Calculated properties

Q: What does r²SCAN give for Cu2 Hg1 S2 Si1 Te2 (space group C2) (T/K = 300)?
A: The a-axis lattice thermal conductivity is 1.1 W m-1 K-1, the κ$_{L}$,b is 1.4 W m-1 K-1 and the c-axis phonon thermal conductivity k$_{ph}$ is 1.4 W m-1 K-1.